Q: What does PBEsol give for the Ru-Pt-Al compound Ru2PtAl3 (P4/mmm)?
A: The cell volume (6 atoms) is 80.70 Å³ and the volume per atom is 13.45 Å³.